When MgHgS2 in P-4m2 is calculated with PET-OMAD-S (machine-learned potential), the elastic constant C44 is 24.05 GPa, the Poisson's ratio νH in the Hill approximation is 0.371, the vL (polycrystal) is 3.951 km s⁻¹, the transverse wave speed cT in a polycrystalline solid is 1.790 km s⁻¹ and the θD from elastic constants is 208.8 K.
When La2CuGaAl6 in P4mm is calculated with PET-OMat-S (machine-learned potential), the elastic constant C44 is 52.97 GPa, the Poisson's ratio νH in the Hill approximation is 0.253, the vL (polycrystal) is 5.336 km s⁻¹, the transverse wave speed cT in a polycrystalline solid is 3.068 km s⁻¹ and the θD from elastic constants is 371.9 K.
We ran PET-OMat-S (machine-learned potential) on La5BiSe4 in I4/m and found that its elastic constant C44 is 12.37 GPa, its Poisson's ratio νH in the Hill approximation is 0.309, its vL (polycrystal) is 3.777 km s⁻¹, its transverse wave speed cT in a polycrystalline solid is 1.985 km s⁻¹ and its θD from elastic constants is 212.3 K.
When Hf4Ti4C5 in R3m is calculated with PET-MAD-S 1.6 (machine-learned potential), the elastic constant C44 is 105.8 GPa and the Poisson's ratio νH in the Hill approximation is 0.178.
We ran PET-OMAD-S (machine-learned potential) on RbNiO6I in P312 and found that its elastic constant C44 is 15.23 GPa, its Poisson's ratio νH in the Hill approximation is 0.280, its vL (polycrystal) is 4.635 km s⁻¹, its transverse wave speed cT in a polycrystalline solid is 2.561 km s⁻¹ and its θD from elastic constants is 340.7 K.
When Pb5CdSeTe5 in P3m1 is calculated with GFN1-xTB (tight binding), the elastic constant C44 is 37.60 GPa, the Poisson's ratio νH in the Hill approximation is 0.357, the vL (polycrystal) is 3.536 km s⁻¹, the transverse wave speed cT in a polycrystalline solid is 1.665 km s⁻¹ and the θD from elastic constants is 181.0 K.
We ran SevenNet-l3i5 (machine-learned potential) on TaNb4CN4 in I4mm and found that its elastic constant C44 is 67.36 GPa, its Poisson's ratio νH in the Hill approximation is 0.346, its vL (polycrystal) is 6.659 km s⁻¹, its transverse wave speed cT in a polycrystalline solid is 3.235 km s⁻¹ and its θD from elastic constants is 485.3 K.
We ran MACE-MPA-0 (machine-learned potential) on Sc4CoCu3 in P4/mmm and found that its elastic constant C44 is 42.74 GPa, its Poisson's ratio νH in the Hill approximation is 0.287, its vL (polycrystal) is 5.197 km s⁻¹, its transverse wave speed cT in a polycrystalline solid is 2.839 km s⁻¹ and its θD from elastic constants is 368.2 K.
When BaB2HfO6 in R-3 is calculated with MACE-MPA-0+D3(BJ) (machine-learned potential), the elastic constant C44 is 26.34 GPa, the Poisson's ratio νH in the Hill approximation is 0.312, the vL (polycrystal) is 5.328 km s⁻¹, the transverse wave speed cT in a polycrystalline solid is 2.786 km s⁻¹ and the θD from elastic constants is 393.5 K.
We ran SevenNet-0 (machine-learned potential) on CaYB2S6 in R-3 and found that its elastic constant C44 is 14.35 GPa, its Poisson's ratio νH in the Hill approximation is 0.375, its vL (polycrystal) is 4.913 km s⁻¹, its transverse wave speed cT in a polycrystalline solid is 2.197 km s⁻¹ and its θD from elastic constants is 259.5 K.
We ran PBEsol+D3(BJ) on HInS2 in R3m and found that its elastic constant C44 is -2.44 GPa.
We ran DFT (PBEsol) on RuRhP in F-43m and found that its elastic constant C44 is 43.75 GPa, its intraband plasma frequency ωp (isotropic average) is 7.425 eV, its orientation-averaged ρλ product is 5.556 10⁻¹⁶ Ω m², its Poisson's ratio νH in the Hill approximation is 0.361, its vL (polycrystal) is 6.252 km s⁻¹ and its transverse wave speed cT in a polycrystalline solid is 2.913 km s⁻¹.
We ran MACE-MPA-0 (machine-learned potential) on Cs2PbSe2O8 in R-3m and found that its elastic constant C44 is 5.97 GPa, its Poisson's ratio νH in the Hill approximation is 0.364, its vL (polycrystal) is 2.294 km s⁻¹, its transverse wave speed cT in a polycrystalline solid is 1.061 km s⁻¹ and its θD from elastic constants is 132.3 K.
We ran PET-OMat-S (machine-learned potential) on Al4B3N6P in R3m and found that its elastic constant C44 is 79.13 GPa, its Poisson's ratio νH in the Hill approximation is 0.308, its vL (polycrystal) is 10.12 km s⁻¹, its transverse wave speed cT in a polycrystalline solid is 5.331 km s⁻¹ and its θD from elastic constants is 836.8 K.
When NbAl4 in R-3m is calculated with MACE-MPA-0 (machine-learned potential), the elastic constant C44 is 39.40 GPa, the Poisson's ratio νH in the Hill approximation is 0.384, the vL (polycrystal) is 5.961 km s⁻¹, the transverse wave speed cT in a polycrystalline solid is 2.587 km s⁻¹ and the θD from elastic constants is 338.5 K.
We ran PET-MAD-S 1.6 (machine-learned potential) on Y4C2Te in R-3m and found that its elastic constant C44 is 23.60 GPa, its Poisson's ratio νH in the Hill approximation is 0.248, its vL (polycrystal) is 4.637 km s⁻¹, its transverse wave speed cT in a polycrystalline solid is 2.686 km s⁻¹ and its θD from elastic constants is 310.9 K.
We ran SevenNet-0 (machine-learned potential) on YScAsTe in R3m and found that its elastic constant C44 is 28.65 GPa, its Poisson's ratio νH in the Hill approximation is 0.306, its vL (polycrystal) is 4.266 km s⁻¹, its transverse wave speed cT in a polycrystalline solid is 2.257 km s⁻¹ and its θD from elastic constants is 255.9 K.
When Co3PdNi2 in P-6m2 is calculated with EAM (force field), the elastic constant C44 is 51.09 GPa, the Poisson's ratio νH in the Hill approximation is 0.343, the vL (polycrystal) is 5.147 km s⁻¹, the transverse wave speed cT in a polycrystalline solid is 2.519 km s⁻¹ and the θD from elastic constants is 369.7 K.
When GaAsS4 in I-4 (at the lattice parameters of InAsS4) is calculated with PET-OMat-S (machine-learned potential), the elastic constant C44 is 14.05 GPa, the Poisson's ratio νH in the Hill approximation is 0.158, the vL (polycrystal) is 3.057 km s⁻¹, the transverse wave speed cT in a polycrystalline solid is 1.948 km s⁻¹ and the θD from elastic constants is 209.7 K.
We ran MACE-MPA-0+D3(BJ) (machine-learned potential) on Ca2HfO4 in I4/mmm (under an applied pressure of 15 GPa) and found that its elastic constant C44 is 56.56 GPa, its Poisson's ratio νH in the Hill approximation is 0.319, its vL (polycrystal) is 7.337 km s⁻¹, its transverse wave speed cT in a polycrystalline solid is 3.784 km s⁻¹ and its θD from elastic constants is 537.3 K.
We ran Stillinger-Weber (force field) on Zn2TeSe in I-42d and found that its elastic constant C44 is 38.57 GPa, its maximum zone-centre phonon frequency ω_max of the modelled cell is 317.8 1/cm, its Poisson's ratio νH in the Hill approximation is 0.312, its vL (polycrystal) is 4.630 km s⁻¹, its transverse wave speed cT in a polycrystalline solid is 2.418 km s⁻¹ and its θD from elastic constants is 273.2 K.
We ran GFN1-xTB (tight binding) on AgRu7 in P4/mmm and found that its elastic constant C44 is 80.28 GPa, its Poisson's ratio νH in the Hill approximation is 0.279, its vL (polycrystal) is 5.051 km s⁻¹, its transverse wave speed cT in a polycrystalline solid is 2.798 km s⁻¹ and its θD from elastic constants is 378.8 K.
We ran PET-MAD-S 1.6 (machine-learned potential) on Ag2InGaO4 in P-6m2 and found that its elastic constant C44 is 9.54 GPa and its Poisson's ratio νH in the Hill approximation is 0.385.
When SrSc2InGe in I4mm is calculated with PET-OMAD-S (machine-learned potential), the elastic constant C44 is 30.37 GPa, the Poisson's ratio νH in the Hill approximation is 0.290, the vL (polycrystal) is 4.110 km s⁻¹, the transverse wave speed cT in a polycrystalline solid is 2.233 km s⁻¹ and the θD from elastic constants is 250.9 K.
When In6PAs3Sb2 in P-4m2 is calculated with DFT (PBEsol), the elastic constant C44 is 31.49 GPa, the Poisson's ratio νH in the Hill approximation is 0.299, the calculated Vickers hardness (empirical relation) is 3.657 GPa, the vL (polycrystal) is 3.907 km s⁻¹, the transverse wave speed cT in a polycrystalline solid is 2.093 km s⁻¹ and the θD from elastic constants is 224.6 K.
When ZrTi2NbN4 in R3m is calculated with SevenNet-0 (machine-learned potential), the elastic constant C44 is 154.5 GPa, the Poisson's ratio νH in the Hill approximation is 0.341, the vL (polycrystal) is 7.771 km s⁻¹, the transverse wave speed cT in a polycrystalline solid is 3.816 km s⁻¹ and the θD from elastic constants is 579.9 K.
When MgBeSi2P4 in I-4 is calculated with PET-OMAD-S (machine-learned potential), the elastic constant C44 is 56.42 GPa, the Poisson's ratio νH in the Hill approximation is 0.279, the vL (polycrystal) is 7.731 km s⁻¹, the transverse wave speed cT in a polycrystalline solid is 4.278 km s⁻¹ and the θD from elastic constants is 535.7 K.
We ran SevenNet-l3i5 (machine-learned potential) on Cs2PdH4 in P4_2/mnm and found that its elastic constant C44 is 2.10 GPa, its Poisson's ratio νH in the Hill approximation is 0.339, its vL (polycrystal) is 1.981 km s⁻¹, its transverse wave speed cT in a polycrystalline solid is 0.978 km s⁻¹ and its θD from elastic constants is 110.2 K.
We ran MACE-MPA-0 (machine-learned potential) on CsRbOsO4 in I-4 and found that its elastic constant C44 is 1.21 GPa, its Poisson's ratio νH in the Hill approximation is 0.417, its vL (polycrystal) is 2.338 km s⁻¹, its transverse wave speed cT in a polycrystalline solid is 0.884 km s⁻¹ and its θD from elastic constants is 98.59 K.
When FePt3Ni3 in R3m is calculated with PET-OMat-S (machine-learned potential), the elastic constant C44 is 64.33 GPa, the Poisson's ratio νH in the Hill approximation is 0.327, the vL (polycrystal) is 4.663 km s⁻¹, the transverse wave speed cT in a polycrystalline solid is 2.364 km s⁻¹ and the θD from elastic constants is 332.7 K.
We ran MACE-MPA-0 (machine-learned potential) on CaB2GeO6 in R-3 and found that its elastic constant C44 is 47.40 GPa, its Poisson's ratio νH in the Hill approximation is 0.268, its vL (polycrystal) is 7.625 km s⁻¹, its transverse wave speed cT in a polycrystalline solid is 4.293 km s⁻¹ and its θD from elastic constants is 652.7 K.
We ran DFT (PBEsol) on Sc2Te3 in R-3c and found that its elastic constant C44 is 32.77 GPa, its maximum zone-centre phonon frequency ω_max of the modelled cell is 267.1 1/cm, its Poisson's ratio νH in the Hill approximation is 0.296, its vL (polycrystal) is 3.970 km s⁻¹, its transverse wave speed cT in a polycrystalline solid is 2.138 km s⁻¹ and its θD from elastic constants is 230.8 K.